Computed values

Q: What does optPBE-vdW give for the (110) surface of ScAgZnAl (space group F-43m) (9.1 Å film) (remark: doubtful: it includes the strain energy of another functional's geometry)?
A: The surface energy per unit area is 1.14 J/m2.

Q: What does r²SCAN give for the (20-21) face of YZr2 (space group P6/mmm, no. 191)?
A: The surface energy per unit area is 1.55 J/m2.

Task: estimate the r²SCAN result for the (10-14) surface of calcite-type AlBO3 (space group R-3c).
Answer: surface energy per unit area 1.06 J/m2

Q: What does r²SCAN give for the (10-1) face of Zn2GeSiN4 (space group P21, no. 4) (remark: may be polar)?
A: The surface energy per unit area is 2.09 J/m2.

Task: estimate the r2SCAN+U result for the (10-14) face of ScCr(BO3)2 (space group R-3, no. 148).
Answer: surface energy per unit area 1.09 J/m2

Q: What does r²SCAN give for the (123) face of MnFe5Co6 (space group Immm, no. 71)?
A: The surface energy per unit area is 2.72 J/m2.

Task: estimate the r2SCAN+rVV10 result for the (101) surface of TaRu2 (space group I4/mmm).
Answer: surface energy per unit area 3.21 J/m2

Q: What does PBEsol+D3(BJ) give for the (010) face of imiterite (Ag2HgS2) (space group P21/c, no. 14) (15.7 Å thick film) (remark: doubtful: it includes the strain energy of another functional's geometry)?
A: The surface energy per unit area is 0.92 J/m2.